First-principles data

Ti5B2Bi [I4/mcm, No. 140] by r2SCAN → net spin moment (with spin-orbit coupling) 2.29 μB per formula unit
Al8Ta6O27F [P1, No. 1] by r2SCAN → net spin moment (with spin-orbit coupling) 1.00 μB per formula unit
Np3S5 [Pnma] by r2SCAN → net spin moment (with spin-orbit coupling) 10.61 μB per formula unit
CaBi7Ti6O24 [P1, No. 1] by r2SCAN → net spin moment (with spin-orbit coupling) 1.00 μB per formula unit
Ti2Te3 [P2_1/m, No. 11] by r²SCAN+rVV10 → net spin moment (with spin-orbit coupling) 2.00 μB per formula unit
Rb2ThF7 [C2/c, No. 15] by r2SCAN → net spin moment (with spin-orbit coupling) 1.00 μB per formula unit
Ta4Ru5Ga [P4/mmm, No. 123] by r2SCAN → net spin moment (with spin-orbit coupling) 0.78 μB per formula unit
C18H12AuS12 [P-1] by r²SCAN+rVV10 → net spin moment (with spin-orbit coupling) 0.36 μB per formula unit
Bi2MgInO6 [R3, No. 146] by r2SCAN → net spin moment (with spin-orbit coupling) 1.00 μB per formula unit
La5Sn3C [P6_3/mcm, No. 193] by r2SCAN → net spin moment (with spin-orbit coupling) 0.74 μB per formula unit
La4InSb2 [I-42d, No. 122] by r²SCAN+rVV10 → net spin moment (with spin-orbit coupling) 0.63 μB per formula unit
CaTaNi10 [Pmmm, No. 47] by r2SCAN → net spin moment (with spin-orbit coupling) 3.48 μB per formula unit
La5Pt2In4 [Pbam, No. 55] by r2SCAN → net spin moment (with spin-orbit coupling) 0.32 μB per formula unit
Na5W14O44 [P-1, No. 2] by r²SCAN+U → net spin moment (with spin-orbit coupling) 0.90 μB per formula unit
K3Ir2O6 [R-3, No. 148] by r2SCAN → net spin moment (with spin-orbit coupling) 0.70 μB per formula unit
Sc5Si2Te2 [Cmce, No. 64] by r2SCAN → net spin moment (with spin-orbit coupling) 1.94 μB per formula unit